Computed values

hexagonal YGa$_{2}$ (space group P6/mmm, hexagonal) | optB86b-vdW | cell volume (Z = 1) 61.86 Å³
β-gallium nitride | revTPSS | cell volume 92.07 Å³ | number of formula units Z 4 | volume per atom 11.51 Å³
orthorhombic LuY$_{2}$N$_{3}$ (space group Imm2, orthorhombic) | PBEsol | cell volume 207.8 Å³ | number of atoms in the cell 12
trigonal Zr$_{3}$Mn$_{8}$Al (space group P3m1, trigonal) | PBE | cell volume 165.0 Å³ | number of formula units Z 1
rhombohedral RbMgZnBO$_{3}$Br$_{2}$ (space group R3, rhombohedral) | LDA+U | cell volume (hexagonal axes, Z = 3) 596.6 Å³ | volume per atom 22.10 Å³
tetragonal Ni$_{2}$CoPd (space group P4/mmm, tetragonal) | PET-OMat-S (machine-learned potential) | cell volume (4 atoms) 47.99 Å³
orthorhombic TiIn (space group Pmma, orthorhombic) | r2SCAN | cell volume 76.49 Å³ | number of atoms in the cell 4 | volume per atom 19.12 Å³
rhombohedral titanium disulfide (space group R-3m, rhombohedral) | r²SCAN+rVV10 | cell volume (hexagonal axes, Z = 3) 190.4 Å³
tetragonal NiRhCo$_{8}$ (space group P4/m, tetragonal) | HSE06 (remark: doubtful: the cells may be in different spin or electronic states, so their differences needn't come from the stated change) | cell volume (10 atoms) 121.0 Å³
monoclinic MgCdZnTe$_{3}$ (space group P2, monoclinic) | LDA | cell volume 167.4 Å³ | number of formula units Z 1
Ca2Fe2O5 (space group Pnma) | revTPSS | cell volume (36 atoms) 445.7 Å³
tetragonal PbAl$_{2}$ZrO$_{6}$ (space group P4/mmm, tetragonal) | MACE-MPA-0 (machine-learned potential) | cell volume (10 atoms) 105.5 Å³
cubic SrCaRuH$_{6}$ (space group F-43m, cubic) | LDA | cell volume (Z = 4) 381.5 Å³ | volume per atom 10.60 Å³
ScPb2 (space group P21/m) | HSE06 | cell volume 155.9 Å³ | number of formula units Z 2 | volume per atom 25.99 Å³
orthorhombic HfSnSi$_{2}$O$_{8}$ (space group Fmm2, orthorhombic) | r2SCAN | cell volume (48 atoms) 1109 Å³ | volume per atom 23.10 Å³
FeB-type YPt | r2SCAN | cell volume 176.4 Å³ | number of formula units Z 4
monoclinic Rb$_{3}$Bi$_{3}$Te$_{2}$SSe$_{3}$ (space group Cm, monoclinic) | PET-OMat-S (machine-learned potential) | cell volume 834.9 Å³ | number of atoms in the cell 24 | volume per atom 34.79 Å³
monoclinic Ba$_{2}$AgReO$_{6}$ (space group C2/m, monoclinic) | r2SCAN | cell volume (Z = 2) 300.8 Å³
monoclinic Y$_{5}$Ge$_{2}$O$_{12}$ (space group C2/m, monoclinic) | SevenNet-0 (machine-learned potential) | cell volume 498.0 Å³ | number of formula units Z 2
tetragonal BaMnSb$_{2}$ (space group I4/mmm, tetragonal) | PET-OMat-S (machine-learned potential) (remark: not the ground state) | cell volume (Z = 4) 488.6 Å³
HfMoS2Te2 (space group P-3m1) | r²SCAN+rVV10 (remark: doubtful: it relaxed to a cell whose proportions differ from the given one's by over 8%) | cell volume (6 atoms) 138.2 Å³ | volume per atom 23.03 Å³
hexagonal YMgNi$_{2}$Ga$_{2}$ (space group P6/mmm, hexagonal) | r2SCAN | cell volume (18 atoms) 295.9 Å³ | volume per atom 16.44 Å³
trigonal ordered Ge$_{0.125}$Si$_{0.875}$C (space group P3m1, trigonal) | PET-OMAD-S (machine-learned potential) | cell volume 168.6 Å³ | number of atoms in the cell 16
hexagonal Zr$_{2}$CrTi$_{3}$ (space group P6$_{3}$/mmc, hexagonal) | PET-OMat-S (machine-learned potential) | cell volume 217.9 Å³ | number of formula units Z 2 | volume per atom 18.16 Å³
GdRu3B2 (space group P6/mmm) | r2SCAN | cell volume 78.96 Å³ | number of formula units Z 1
B2 TiRu | vdW-DF-cx | cell volume (2 atoms) 28.38 Å³
tetragonal Ta$_{4}$NiCo (space group I422, tetragonal) | SevenNet-l3i5 (machine-learned potential) | cell volume 187.8 Å³ | number of atoms in the cell 12 | volume per atom 15.65 Å³
orthorhombic MoCu$_{4}$Ni$_{3}$ (space group Pmm2, orthorhombic) | PBEsol | cell volume 92.42 Å³ | number of formula units Z 1 | volume per atom 11.55 Å³
orthorhombic GaAl$_{2}$P$_{3}$ (space group C222, orthorhombic) | LDA | cell volume (Z = 4) 477.9 Å³ | volume per atom 19.91 Å³
cubic ordered CoGa$_{0.25}$Al$_{0.75}$ (space group Im-3m, cubic) | r2SCAN | cell volume 183.2 Å³ | number of atoms in the cell 16 | volume per atom 11.45 Å³
monoclinic Pt$_{4}$Ag (space group C2/m, monoclinic) | PBEsol | cell volume (10 atoms) 152.6 Å³
monoclinic Sr$_{2}$ScSbO$_{6}$ (space group P2$_{1}$/c, monoclinic) | r2SCAN | cell volume (20 atoms) 260.6 Å³